Q: What does r2SCAN give for calcium ruthenium trioxide (CaRuO₃) (Imma) (remark: doubtful)?
A: The cell volume V (Z = 4) is 228.7 Å³ and the volume per atom is 11.44 Å³.

Q: What does r2SCAN give for La2HfN3 (C2/c)?
A: The unit-cell volume is 838.1 Å³ and the number of atoms in the cell is 48.

Q: What does r²SCAN-L give for TaGe (P2₁3)?
A: The unit cell volume (Z = 4) is 134.7 Å³.

Task: estimate the optB86b-vdW result for NbMo₃ (P4/mmm).
Answer: unit-cell volume 64.35 Å³, number of formula units Z 1 and volume per atom 16.09 Å³

Q: What does r2SCAN give for B₄P₃Sb (Amm2)?
A: The volume of the unit cell (Z = 2) is 210.8 Å³ and the volume per atom is 13.18 Å³.

Task: estimate the r2SCAN result for KCu₄Se₄ (Cmmm).
Answer: unit-cell volume (Z = 2) 423.9 Å³

Task: estimate the PET-OMat-S (machine-learned potential) result for HfMn₆Sn₄Ge₂ (P6/mmm).
Answer: unit cell volume (Z = 1) 209.8 Å³

Q: What does r²SCAN+rVV10 give for KInTe2 (I-42d)?
A: The unit cell volume is 622.7 Å³ and the number of atoms in the cell is 16.

Q: What does r²SCAN+rVV10 give for Rb₄PbP₂Se₈ (Ibam)?
A: The unit-cell volume is 1841 Å³ and the number of atoms in the cell is 60.

Q: What does LDA give for RhPtGe (F-43m)?
A: The volume of the conventional unit cell is 186.4 Å³ and the number of formula units Z is 4.

Q: What does r²SCAN+rVV10 give for Zn₂InPN₄ (Pc)?
A: The cell volume V is 183.8 Å³, the number of formula units Z is 2 and the volume per atom is 11.49 Å³.

Q: What does r2SCAN give for Li₄Y₃AsS₈ (R3̄m)?
A: The volume of the unit cell (hexagonal axes, 48 atoms) is 950.9 Å³.

Task: estimate the PBEsol result for Ba₃PSb (Pmm2).
Answer: volume of the conventional unit cell (5 atoms) 231.0 Å³

Task: estimate the PBEsol result for HfW (Pm3̄m).
Answer: unit cell volume (2 atoms) 35.75 Å³ and volume per atom 17.87 Å³

Task: estimate the MACE-MPA-0 (machine-learned potential) result for MnCo₂Pd₈ (C2/m).
Answer: cell volume (Z = 2) 322.9 Å³

Task: estimate the r2SCAN result for LuBiAl₂O₆ (P4/mmm).
Answer: cell volume V (Z = 1) 101.9 Å³